Computed values

Within r2SCAN meta-GGA, Cu2Hg2SF6 (space group Fd-3m) is found to have a density of states at the Fermi level of 0.29 per eV per atom. triclinic C$_9$H$_{16}$B$_{10}$N$_2$ (space group P$\bar{1}$) was studied in r2SCAN+rVV10, where its hull distance equals 213 meV atom⁻¹, its cohesive energy E$_c$ equals 4.96 eV per atom and its density equals 1.32 g/cm³. Within r2SCAN+U, monoclinic Yb$_2$RhWO$_6$ (space group C2/m) is found to have a plasma energy of 0.39 eV, a Fermi-surface rms average of v$_F$ of 0.24 ×10⁵ m/s, a ħω_p,min of 0.27 eV and a largest principal plasma frequency of 0.56 eV. Within r2SCAN meta-GGA, the hexagonal Sr$_2$Pt$_3$In$_4$ (21$\bar{3}$0) surface (space group P$\bar{6}$2m) (In-terminated, with In (out of PtIn$_2$), Pt, Pt (out of PtIn), In, SrIn (out of SrPtIn), SrPt (out of SrPtIn), In, Pt (out of Sr$_2$Pt) and Sr beneath and, on the other side, terminated by 2 Sr (out of Sr$_2$Pt), with Pt, In (out of SrPtIn), Pt (out of SrPtIn), In, Pt, In, In (out of PtIn), PtIn (out of PtIn$_2$), In, In, 2 In, Pt and Sr beneath) is found to have a mean E$_{surf}$ of 0.94 J/m² and a directionally averaged mean tensile surface stress f of 0.9 N/m. CuCoInO4 (space group P-1) was studied in r2SCAN+U, where its net magnetic moment μ equals 0.00 μB/atom. Within r2SCAN meta-GGA, monoclinic CaP$_2$N$_4$ (space group Cc) (at 600 K) is found to have a median phonon mean free path for heat conduction of 7.2 nm, a median velocity of the phonons responsible for heat conduction of 3.7 km/s and a median lifetime of heat-carrying phonons of 2.0 ps. trigonal Sc$_2$CoCuSn$_2$ (space group P3m1) was studied in r2SCAN+rVV10, where its bulk elastic modulus equals 90 GPa. Within TPSS, Li5IrO4 (space group C2/m) is found to have a net magnetic moment μ of 0.20 μB/atom. The (010) surface of Mg5SSe4 (space group Immm) (10.8 Å film) was studied in r2SCAN+D3(BJ) (remark: doubtful: it includes the strain energy of another functional's geometry), where its surface energy equals 0.59 J/m². Within r2SCAN meta-GGA, rhombohedral Cs$_2$CeTe$_3$O$_{12}$ (space group R$\bar{3}$m) is found to have a minimum tellurium–oxygen bond distance d$_{min}$ of 1.88 Å, a minimum cerium–oxygen bond distance d$_{min}$ of 2.22 Å and a minimum cesium–oxygen bond distance d$_{min}$ of 3.22 Å. Within r2SCAN+D3, Si$_{11}$As$_{34}$Te$_{19.8}$Se$_{35.2}$ glass (at.%) (remark: a learned potential made the glass) is found to have a formation energy of -0.073 eV per atom. tetragonal Pd$_4$Pt$_5$Zn (space group P4/mmm) was studied in r2SCAN meta-GGA, where its average volume per atom equals 14.9 Å3/atom.